Simulation summary

Ta4NiP [Pmc21]; r2SCAN; work of adhesion W_ad on Cu(111) (r2SCAN): 3.38 J m⁻²; adhesion-to-cohesion ratio for contact with copper (111) at the r²SCAN level: 1.08